trigonal U₂N₂S (P3̄m1, no. 164) was studied in PBEsol+SOC (remark: other calculations of this phase find no net moment), where its net moment per formula unit equals 1.80 μB. monoclinic BaGeO₃ (barium germanate) (P2₁/c, no. 14) was studied in r2SCAN, where its net moment per formula unit equals 0.00 μB. Within r2SCAN+rVV10, monoclinic NbCO₄ (C2/m, no. 12) is found to have a net moment per formula unit of 0.00 μB. hexagonal PtNbSe₂ (P6₃/mmc, no. 194) was studied in r2SCAN, where its net moment per formula unit equals 0.00 μB. Within r2SCAN, tetragonal MnZnO₂ (P4̄m2, no. 115) (remark: other calculations of this phase find no net moment) is found to have a net moment per formula unit of 5.00 μB. Within r2SCAN, orthorhombic KClO₂ (potassium chlorite) (Cmcm, no. 63) is found to have a net moment per formula unit of 0.00 μB. tetragonal ScTiIr₅P₂ (P4/mmm, no. 123) was studied in PBEsol, where its net moment per formula unit equals 0.00 μB. VMnCoPt (Pmmm) was studied in PBEsol+SOC (remark: doubtful), where its net moment per formula unit equals 1.29 μB.